Calculated properties

PET-OMat-S+D3(BJ) (machine-learned potential) run on Cs2O (R-3m) (remark: doubtful: it relaxed to a cell whose proportions differ from the given one's by over 8%) finished: unit-cell volume (hexagonal axes) = 303.9 Å³, number of formula units Z = 3
r²SCAN run on diamond-cubic Ge (Fd-3m) finished: unit-cell volume (8 atoms) = 183.2 Å³
GGA-PBEsol run on YFe2Al2C (P4/mmm) finished: unit-cell volume (6 atoms) = 80.16 Å³
PET-OMat-S (machine-learned potential) run on Ag2FeCuBi2O8 (P-4) finished: unit-cell volume = 226.8 Å³, number of atoms in the cell = 14, volume per atom = 16.20 Å³
HSE run on Ta2PdAuAl2 (C2/m) finished: unit-cell volume = 189.8 Å³, number of atoms in the cell = 12, volume per atom = 15.81 Å³
r²SCAN run on Zr6Ni2N (C2/m) finished: unit-cell volume (18 atoms) = 324.0 Å³
rev-vdW-DF2 run on Nb5S2 (I4/mmm) finished: unit-cell volume = 237.9 Å³, number of formula units Z = 2
r²SCAN run on PtCuAl2 (P4/mmm) finished: unit-cell volume (4 atoms) = 55.26 Å³
r²SCAN run on K6Hf12N17 (P2/m) finished: unit-cell volume (Z = 1) = 500.9 Å³
PET-OMat-S (machine-learned potential) run on InNbO3 (R3m) finished: unit-cell volume (hexagonal axes) = 214.9 Å³, number of formula units Z = 3
r2SCAN+rVV10 run on C8H5BrN4 (P21/c) finished: unit-cell volume = 784.8 Å³, number of atoms in the cell = 72
r²SCAN run on Sc3Ga2Al6Ge (C2/m) finished: unit-cell volume (Z = 2) = 406.1 Å³, volume per atom = 16.92 Å³
GGA-PBEsol run on HfZnNiAl (P63mc) finished: unit-cell volume = 119.5 Å³, number of atoms in the cell = 8
LDA run on In3Al2P2Sb3 (R3m) finished: unit-cell volume (hexagonal axes) = 837.8 Å³, number of formula units Z = 3
r2SCAN+rVV10 run on BaMn2Sb2 (I4/mmm) finished: unit-cell volume = 275.8 Å³, number of formula units Z = 2
rigid-ion Morse (force field) run on Ca3Sc4O9 (R3) finished: unit-cell volume (hexagonal axes, Z = 3) = 625.1 Å³, volume per atom = 13.02 Å³
GGA-PBEsol run on Ca2PdPt5Al4 (Cmmm) finished: unit-cell volume = 418.0 Å³, number of formula units Z = 2
HSE run on CuHg2AlSeS3 (Cm) finished: unit-cell volume (Z = 2) = 368.5 Å³, volume per atom = 23.03 Å³
MS-PBEl run on PtPdAgGa (P4mm) finished: unit-cell volume = 60.59 Å³, number of atoms in the cell = 4, volume per atom = 15.15 Å³
GGA-PBEsol run on zinc-blende CdS (F-43m) finished: unit-cell volume (8 atoms) = 197.5 Å³, volume per atom = 24.68 Å³
TPSS run on TiAlN2 (P4/nmm) finished: unit-cell volume (Z = 2) = 72.34 Å³
rev-vdW-DF2 run on TaNbV4 (F-43m) finished: unit-cell volume = 357.9 Å³, number of atoms in the cell = 24
GGA-PBEsol run on Hg8Zn4Se6TeS5 (Cm) finished: unit-cell volume = 1234 Å³, number of formula units Z = 2
PBE+U run on Ba4Mn3F14 (P-62m) finished: unit-cell volume = 346.5 Å³, number of atoms in the cell = 21
MACE-MPA-0 (machine-learned potential) run on Y8Te3Se (Amm2) finished: unit-cell volume = 645.4 Å³, number of atoms in the cell = 24, volume per atom = 26.89 Å³
r²SCAN run on KH2MnPO5 (Pmn21) (remark: not the ground state) finished: unit-cell volume = 228.5 Å³, number of formula units Z = 2
PET-OMAD-S+D3(BJ) (machine-learned potential) run on Sc3AlN4 (Pm-3m) finished: unit-cell volume = 82.45 Å³, number of formula units Z = 1
SevenNet-0 (machine-learned potential) run on BaMgO2 (Pnma) finished: unit-cell volume (Z = 4) = 261.8 Å³, volume per atom = 16.37 Å³
GGA-PBEsol run on Hg7S4Se3 (R3m) finished: unit-cell volume (hexagonal axes) = 1134 Å³, number of atoms in the cell = 42
GGA-PBEsol run on Cs (Im-3m) finished: unit-cell volume (2 atoms) = 216.7 Å³, volume per atom = 108.4 Å³
r²SCAN run on WReP (Pnma) finished: unit-cell volume (12 atoms) = 168.5 Å³
r²SCAN run on Ti2MoAu (P4/mmm) finished: unit-cell volume = 64.96 Å³, number of formula units Z = 1